Formula; Space group; Functional; Vibrational entropy (50 K) [J/(mol K)]; Vibrational entropy (100 K) [J/(mol K)]; Vibrational entropy (200 K) [J/(mol K)]; Vibrational entropy (298 K) [J/(mol K)]; Vibrational entropy (600 K) [J/(mol K)]; Vibrational entropy (1000 K) [J/(mol K)]
ZrMn6Ge6; P6/mmm; r2SCAN meta-GGA; 20; 99; 256; 370; 588; 750
WMoTe2Se2; P3m1; r²SCAN+rVV10; 19.8; 64.8; 143.4; 197.4; 298.8; 374.4